MgZrB₂O₆ in R3̄; r2SCAN, quasi-harmonic to first order, at constant pressure, with the electrons' part, if any; constant-pressure heat capacity C_p at 300 K computed with the r2SCAN functional 158 J/(mol K)
PtIrRh₂La₈ in P2/m; r2SCAN; E_hull 41 meV per atom; cohesive energy 5.26 eV per atom; Fermi-level density of states 0.91 per eV per atom; band value of the electronic specific heat coefficient 25.8 mJ/(mol K²); D_calc 6.98 g/cm³; formation energy with SOC -0.656 eV per atom
CaPt3P in P4/nmm; r2SCAN; E_hull 0.0 meV per atom; cohesive energy 5.47 eV per atom; Fermi-level density of states 0.46 per eV per atom; band value of the electronic specific heat coefficient 5.35 mJ/(mol K²); D_calc 12.38 g/cm³; formation energy with SOC -0.928 eV per atom
Cr₂MnK₂Te₆ in C2/m; r2SCAN+rVV10; E_hull 27 meV per atom; cohesive energy 3.21 eV per atom; Fermi-level density of states 0.21 per eV per atom; band value of the electronic specific heat coefficient 5.4 mJ/(mol K²); D_calc 4.90 g/cm³; formation energy with SOC -0.682 eV per atom
Nb₃SbS₆ in R3m; PET-OMat, harmonic, at constant volume, on a structure that the potential relaxed and DFT didn't; harmonic heat capacity at 298 K by a learned potential 220 J/(mol K)
In₁₁S₁₆ in P4̄m2; r2SCAN; E_hull 18 meV per atom; cohesive energy 3.47 eV per atom; Fermi-level density of states 0.14 per eV per atom; band value of the electronic specific heat coefficient 8.9 mJ/(mol K²); D_calc 4.54 g/cm³
ordered Ba₀.₂Ca₀.₈Zn in P4/mmm; r2SCAN; E_hull 43 meV per atom; cohesive energy 1.98 eV per atom; Fermi-level density of states 0.62 per eV per atom; band value of the electronic specific heat coefficient 2.90 mJ/(mol K²); D_calc 3.98 g/cm³
ZnFe(PO4)2 in P21/m; r2SCAN+U; E_hull 101 meV per atom; Fermi-level density of states 0.25 per eV per atom; band value of the electronic specific heat coefficient 7.0 mJ/(mol K²); D_calc 3.78 g/cm³
IrRh₃Sr₂Sb₄ in P4̄m2; r2SCAN; E_hull 12 meV per atom; cohesive energy 4.45 eV per atom; Fermi-level density of states 0.46 per eV per atom; band value of the electronic specific heat coefficient 10.9 mJ/(mol K²); D_calc 8.75 g/cm³; formation energy with SOC -0.720 eV per atom
SnIn₂O₄ in P2₁/c; PET-MAD, harmonic, at constant volume, on a structure that the potential relaxed and DFT didn't; harmonic heat capacity at 298 K by a learned potential 141.4 J/(mol K)
aluminium diboride (AlB2) in P6/mmm; LDA; lowest optical phonon frequency at Γ (imaginary shown as negative) 301.9 cm⁻¹; directionally averaged linear coefficient of thermal expansion (CTE) at 300 K 8.836 ppm/K; α_⊥c(300 K) 5.664 ppm/K; linear expansion coefficient α_∥c at 300 K 15.18 ppm/K; Grüneisen parameter at 300 K 1.636; isobaric heat capacity C_p at T = 300 K 47.91 J/(mol K); vs experiment: heat capacity = 43.64 J/(mol K) (AlB2 type)
YPdZnIn in F-43m; r2SCAN; E_hull 78 meV per atom; cohesive energy 3.67 eV per atom; Fermi-level density of states 0.37 per eV per atom; band value of the electronic specific heat coefficient 3.48 mJ/(mol K²); D_calc 8.05 g/cm³
Rb₂HgSe₂O₆ in R3̄m; r2SCAN; vibrational entropy S_vib at T = 50 K 55 J/(mol K); vibrational entropy S_vib at T = 100 K 139 J/(mol K); vibrational entropy S_vib at T = 200 K 260 J/(mol K); vibrational entropy S_vib at T = 298 K 344 J/(mol K); vibrational entropy S_vib at T = 600 K 516 J/(mol K); vibrational entropy S_vib at T = 1000 K 650 J/(mol K)
Bi₂OSe₂ in P4/nmm; r2SCAN+rVV10, harmonic, at constant volume; r²SCAN-calculated harmonic lattice heat capacity C_v at 298 K 117.5 J/(mol K)
V₂CuF₁₂ in P1̄; r2SCAN+rVV10; C_V at 50 K 64 J/(mol K); C_V at 100 K 146 J/(mol K); C_V at 200 K 246 J/(mol K); C_V at 298 K 296 J/(mol K); C_V at 600 K 350 J/(mol K); C_V at 1000 K 364 J/(mol K)
amorphous Sb40Ge25Te35; r2SCAN+rVV10 (remark: a learned potential made the glass); vibrational entropy S_vib at 300 K 5.60 k_B per atom; zero-point energy per atom 20.1 meV per atom
SnRh₉Hf₂ in P4/mmm; r2SCAN; E_hull 2 meV per atom; cohesive energy 6.03 eV per atom; Fermi-level density of states 0.73 per eV per atom; band value of the electronic specific heat coefficient 20.6 mJ/(mol K²); D_calc 12.89 g/cm³; formation energy with SOC -0.612 eV per atom
ordered PbGe₀.₅Si₃.₅ in Imm2; PET-OMAD-S (machine-learned potential); lowest optical phonon frequency at Γ (imaginary shown as negative) 29.46 cm⁻¹; directionally averaged linear coefficient of thermal expansion (CTE) at 300 K -0.347 ppm/K; Grüneisen parameter at 300 K -0.045; isobaric heat capacity C_p at T = 300 K 108.85 J/(mol K); S at 298.15 K 151.55 J/(mol K)
VTa₂Se₆ in C2/m; r2SCAN+rVV10; E_hull 0.0 meV per atom; cohesive energy 5.14 eV per atom; Fermi-level density of states 0.21 per eV per atom; band value of the electronic specific heat coefficient 4.50 mJ/(mol K²); D_calc 7.14 g/cm³; formation energy with SOC -0.932 eV per atom
Pt6ZnGa in P4/mmm; r2SCAN; E_hull 15 meV per atom; cohesive energy 5.21 eV per atom; Fermi-level density of states 0.75 per eV per atom; band value of the electronic specific heat coefficient 14.16 mJ/(mol K²); D_calc 18.25 g/cm³; formation energy with SOC -0.379 eV per atom
SnIr₂La₂ in C2/c; r2SCAN; E_hull 0.0 meV per atom; cohesive energy 5.94 eV per atom; Fermi-level density of states 0.56 per eV per atom; band value of the electronic specific heat coefficient 6.65 mJ/(mol K²); D_calc 10.92 g/cm³; formation energy with SOC -0.852 eV per atom
NiCoB in Fmmm; PBEsol+DMFT; γ 8.529 mJ/(mol K²)
Ru₈V in I4/mmm; PBEsol+DMFT; γ 34.560 mJ/(mol K²)
Ni₃Sc₆P₄S₂ in Cmcm; r2SCAN, harmonic; ratio of upper to lower edge energy of the lowest-energy phonon gap with the r2SCAN meta-GGA (taken as 1 if gapless) 1.05; r2SCAN ZPE 43.5 meV per atom; lattice vibrational entropy (r2SCAN, T = 298 K) 384 J/(mol K)
A-site-ordered perovskite Fe₄Cu₃CaO₁₂ in Im3̄; r2SCAN+U; E_hull 44 meV per atom; Fermi-level density of states 0.20 per eV per atom; band value of the electronic specific heat coefficient 9.6 mJ/(mol K²); D_calc 5.42 g/cm³
ordered RuAl₀.₅Ga₀.₅ in P4/mmm; PBEsol+DMFT; γ 5.098 mJ/(mol K²)
CoCrTi₂ in P4/mmm; r2SCAN; E_hull 31 meV per atom; cohesive energy 4.57 eV per atom; Fermi-level density of states 0.52 per eV per atom; band value of the electronic specific heat coefficient 4.96 mJ/(mol K²); D_calc 6.23 g/cm³
γ′-AlCo₃; PBEsol+DMFT; γ 53.00 mJ/(mol K²)
ZnCrTi₂ in P4/mmm; PBEsol+DMFT; γ 9.728 mJ/(mol K²)
La3CoC4 in P-1; PBEsol+DMFT; γ 3.568 mJ/(mol K²)
Al₃Ir₄Ta in P4/mmm; r2SCAN; E_hull 0.0 meV per atom; cohesive energy 6.89 eV per atom; Fermi-level density of states 0.21 per eV per atom; band value of the electronic specific heat coefficient 3.92 mJ/(mol K²); D_calc 15.3 g/cm³; formation energy with SOC -0.960 eV per atom
Ni₄MgLa₂Si₃ in P4̄m2; r2SCAN; E_hull 29 meV per atom; cohesive energy 4.86 eV per atom; Fermi-level density of states 0.54 per eV per atom; band value of the electronic specific heat coefficient 12.8 mJ/(mol K²); D_calc 6.18 g/cm³